Computed values

- ZrH2I2 in C2/m: optB86b-vdW exfoliation energy per unit area 16.7 meV Å⁻²
- HfS2 in P6_3/mmc: r2SCAN+D4 exfoliation energy per unit area 12.8 meV Å⁻²
- Ta2NbCl7 in I4/mmm: r2SCAN+rVV10 exfoliation energy per unit area 11.9 meV Å⁻²
- Tb2SnI2 in R-3m: vdW-DF3-opt2 exfoliation energy per unit area 14.7 meV Å⁻²
- TaNCl in Pmmn: r2SCAN+rVV10 exfoliation energy per unit area 16.2 meV Å⁻²
- BiSCl in P-3m1: r2SCAN+rVV10 exfoliation energy per unit area 13.2 meV Å⁻²
- MgH2F4 in P2_1/c, orbitals: F H Mg: r2SCAN+rVV10 exfoliation energy per unit area 14.7 meV Å⁻², monolayer VBM F(s) fraction 0.0 %, F p contribution to the monolayer valence band maximum 100 %, monolayer VBM H(s) fraction 0.0 %, monolayer VBM Mg(s) fraction 0.0 %, relative F-s weight at the conduction band edge of the isolated layer 18 %
- BOF in Pmn2_1, orbitals: B F O: r2SCAN+D4 exfoliation energy per unit area 12.8 meV Å⁻², monolayer VBM B(s) fraction 0.0 %, B p contribution to the monolayer valence band maximum 0.0 %, monolayer VBM F(s) fraction 0.0 %, F p contribution to the monolayer valence band maximum 92 %, monolayer VBM O(s) fraction 0.0 %
- Hf2N2IBr in P2_1/m: r2SCAN+D4 exfoliation energy per unit area 11.9 meV Å⁻²
- SnAgSb2Te5 in P3m1: r2SCAN+rVV10 exfoliation energy per unit area 38.2 meV Å⁻², non-dispersion part of the exfoliation energy 17.9 meV Å⁻²
- tetragonal AgI: r2SCAN+D4 exfoliation energy per unit area 12.6 meV Å⁻²
- PtYCl7 in R3: r2SCAN+D4 exfoliation energy per unit area 8.2 meV Å⁻²
- GaSeBr in P3m1: r2SCAN+rVV10 exfoliation energy per unit area 15.2 meV Å⁻²
- Ba2RhI2 in R-3m: vdW-DF3-opt2 exfoliation energy per unit area 13.5 meV Å⁻²
- Be2BH4F3 in P-1: r2SCAN+rVV10 exfoliation energy per unit area 9.7 meV Å⁻²
- GeS in P-3m1: r2SCAN+D4 exfoliation energy per unit area 14.5 meV Å⁻²